Crystal  Space group  System  Theory  Remark  Formation energy (charge +2, Fermi level at VBM) [eV]  Formation energy (charge +1, Fermi level at VBM) [eV]  Formation energy (charge 0, Fermi level at VBM) [eV]
ordered Mg₀.₅Hg₀.₅O  R3̄m  oxygen vacancy defect, in equilibrium with the host's decomposition products  r2SCAN with HSE06 band edges  further charges may be stable  0.14  0.17  1.58